Computed values

With G₀W₀@r²SCAN (with r²SCAN's spin-orbit coupling added), we obtain for TeSO4 in Cc, No. 9 a calculated minimum direct band gap (G0W0+SOC) of 5.35 eV and a calculated offset of the smallest direct gap above the band gap in G0W0 with SOC of 0.34 eV.